Calculated properties

crystal, space group, system, functional, calculated energy band gap [eV]
Ba₂MgTe₂I₂, "I4/mmm, #139", -, PBEsol+D3(BJ), 0.97
Mg-Y-Au-Ga compound MgYAu₂Ga₂, "P3̄m1, #164", -, rev-vdW-DF2, 0.00
C₈H₆N₂O₂Te₄, "P1̄, #2", +1% biaxial strain in the (010) plane, HSE06+D3(BJ), 0.00
Li2CaMgBr4Cl2, P1, "+2% uniaxial strain along [010], other dimensions held", DFT-LDA, 4.20
In2AlP3, P3m1, -, HSE06 hybrid DFT, 2.03
cesium rubidium ruthenium fluoride Cs₂RbRuF₆, "Fm3̄m, #225", -, HSE06 hybrid DFT, 2.66
Zr₂TaS₅Te, "Cm, #8", +1% biaxial strain in the (001) plane, HSE06+D3(BJ), 0.00
tantalum vanadium carbide Ta₂V₂C₃, "R3m, #160", -, HSE06 hybrid DFT, 0.00